First-principles data

r2SCAN+rVV10 run on Bi1 Cl1 O3 Ti1 in #12 finished: computed band gap = 2.82 eV
r2SCAN + spin-orbit coupling run on Fe4 Sc1 Sn1 in #216 finished: orbital moments (spins along a, Sc) = -0.004 μB, orbital moments (spins along a, Fe) = 0.044 μB, orbital moments (spins along a, Sn) = 0.003 μB
PBEsol run on As1 Sc3 Te2 in #12, wavelength: 555, thickness: 200 finished: yellowness b* = -3, chroma C* = 4, share of sunlight that a flat surface absorbs = 59 %, transmittance of daylight through a film 200 nm thick = 0.00 %, width of the hyperbolic range of photon energy = 0.18 eV, contrast of the reflectance between polarisations at 555 nm = 3 points
r2SCAN+U run on Cu2 Mn1 O6 Te1 in #146 finished: sizes of spin moments (with spin-orbit coupling, Mn) = 4.14 μB, net spin moment (with spin-orbit coupling) = 3.00 μB per formula unit
vdW-DF-C09 run on Te1 Ti2 in #12 finished: density of states within about 0.4 eV of the Fermi level = 1.007 states/eV per atom
r2SCAN run on Al5 Ca2 F19 in #2, spin-restricted finished: computed band gap = 8.17 eV
r2SCANh run on Ba2 Sb2 Zn1 in #72 finished: net moment = 0.00 μB/atom
r2SCAN run on Mn(IO3)2 in P21 finished: gap slope with pressure = -66.8 meV/GPa, computed gap slope with log volume = 1.52 eV, computed least direct gap slope with log volume = 1.64 eV, log moment slope with log volume = 0.02, hydrostatic bulk modulus = 22.8 GPa
r2SCAN+rVV10 with HSE06 band edges run on MgZnSe2 in Cm, Li on Zn's site, site 2a at 0.75 0 0.25, in the growth that favours it most (remark: further charges may be stable) finished: formation energy with Fermi level at valence band top (charge 0) = 0.98 eV, formation energy with Fermi level at valence band top (charge -1) = 1.64 eV
PBEsol + spin-orbit coupling run on tetragonal tin monophosphide finished: superconducting gap = 0.017 meV, London penetration depth = 31 nm, coherence length = 12000 nm, Sommerfeld coefficient with phonon enhancement = 1.6 mJ/(K² mol of formula units), states of both spins at Fermi level = 0.26 per eV per atom, plasma energy = 7.5 eV
r2SCAN run on SrCa3Sn2 in Pmc21, (001) surface, ending in Ca over Ca and Sn, from the bulk band edges finished: surface electron affinity = 2.13 eV
PBEsol run on Sc6 Te2 Zn1 in #189, hafnium substituting for scandium (HfSc) (12-fold site), 1 in every 18 substituted finished: density of states within about 0.4 eV of the Fermi level = 1.079 states/eV per atom